{"formula": "BaF6Ga", "sg": "R-3m", "xc": "r²SCAN", "formation energy from the elements [eV/atom]": -3.0}
{"formula": "Sr2Ga6O11", "sg": "Pnnm", "xc": "PBE0", "formation energy from the elements [eV/atom]": -2.2}